Computed values

compound; symmetry; case; method; frequency ω at which the normalized cumulative κ_L of 100 nm grains reaches 50% [1/cm]; frequency ω at which the normalized cumulative κ_L of 100 nm grains reaches 90% [1/cm]
tetragonal Ca3Mn2Si3O12; I41/a; at T = 300 K; r2SCAN+U; 95; 286
Tl3Sc3PaS8; R-3m; at 600 K; r2SCAN+rVV10; 71; 253
orthorhombic YMgGaS4; Imma; at T = 300 K; r2SCAN; 64; 171
rhombohedral CaAl2As2; R-3m; at T = 300 K; r2SCAN; 99; 156